Calculated properties

SrAlSiH [P3m1], at 300 K | DFT (r2SCAN) | median mean free path of heat-carrying phonons: 32 nm | median heat-carrier speed: 3.0 km/s | median phonon lifetime (heat-carrying modes): 13 ps
Rb3NbO8 [I-42m], on the lattice of K3NbO8 | DFT-PBEsol | calculated Eg^dir: 3.086 eV
beryllium mercury selenide Be3HgSe4 [P-43m, cubic] | SevenNet-0 (machine-learned potential) | bulk modulus B0: 67 GPa
KVF4 [Pna21] | r2SCAN+U | mean atoms-in-molecules (AIM) charge on K: 0.91 e | mean atoms-in-molecules (AIM) charge on V: 2.13 e | mean atoms-in-molecules (AIM) charge on F: -0.76 e
Ba4N2IBr [R-3m] | r2SCAN+rVV10 | I quadrupolar coupling magnitude: 237 MHz | highest nuclear quadrupole resonance frequency of iodine: 71.2 MHz | electric field gradient Vzz at Br: 4.39 ×10²¹ V/m² | Br-site field-gradient asymmetry parameter: 0.00 | Br quadrupolar coupling magnitude: 32.7 MHz | highest nuclear quadrupole resonance frequency of bromine: 16.4 MHz
barium aluminum lead oxide BaAl2PbO6 [P21/c, monoclinic], at 2.5 GPa | DFT (r2SCAN) | V/N: 13.8 Å³/atom
indium gallium aluminum nitride In2GaAlN4 [P-42m, tetragonal], -1% biaxial strain in the (001) plane | DFT (r2SCAN) | V/N: 13.0 Å³/atom
Zn2In2S5 [P63mc] | r2SCAN+rVV10 and r2SCAN | max. longitudinal piezo coefficient e: 1.09 C m⁻² | effective d33 along the optimum direction: 13.4 pC/N | highest shear-mode piezoelectric charge coefficient: 11.1 pC/N | magnitude of the hydrostatic piezoelectric coefficient dh: 9.0 pC/N | longitudinal g_max: 105 mV m/N | maximum thickness-mode electromechanical coupling coefficient k_t²: 9.9 %
zirconium carbide Zr6C5 [C2/m, monoclinic] | phonons alone in r2SCAN, at 300 K | electronic mean free path ℓ at T = 300 K calculated with r²SCAN: 11.3 nm
C7H6CuN5 [P21, monoclinic] | r2SCAN+rVV10 | mean atoms-in-molecules (AIM) charge on Cu: 0.78 e | mean atoms-in-molecules (AIM) charge on C: 0.29 e | mean atoms-in-molecules (AIM) charge on N: -0.66 e | mean atoms-in-molecules (AIM) charge on H: 0.08 e
SnS/WTeS van der Waals heterostructure | r2SCAN+rVV10 with HSE06 band edges | barrier height for electrons going from WTeS to SnS: 1.28 eV
HfRuZn4 intermetallic [F-43m, cubic] | DFT (r2SCAN) | electron DOS mass mde: 4.1 mₑ | effective conduction band density of states (300 K): 2.1e+20 cm⁻³ | energy separation between the two lowest conduction bands: 0.23 eV | hole mass: 0.22 mₑ | valence band DOS mass: 0.68 mₑ | 300 K effective density of valence-band states NV: 1.4e+19 cm⁻³
CsRbCdPb [P21/m] | DFT (r2SCAN) | B/G: 2.11 | P-wave velocity VP: 1.97 km/s | shear wave velocity: 1.06 km/s | mean sound speed: 1.19 km/s | characteristic Debye temperature Θ: 99 K | κ_min: 0.18 W/(m·K)
GdKTe2O8 [Cmcm, orthorhombic] | DFT (r2SCAN) | Te–O nearest-neighbor distance: 1.83 Å | Gd–O nearest-neighbor distance: 2.26 Å | K–O nearest-neighbor distance: 2.69 Å
LiYbPd2Sn4 intermetallic [Amm2, orthorhombic] | DFT (r2SCAN) | small-sphere absorption in water over the 400–700 nm range: 16 μm²/μm³ | small-sphere absorption in water over the 700–1350 nm range: 6.8 μm²/μm³
Ba4Ge3O10 [I4/mmm, tetragonal], +1.5% uniaxial strain along [110] | rigid-ion Morse (force field) | V/N: 13.2 Å³/atom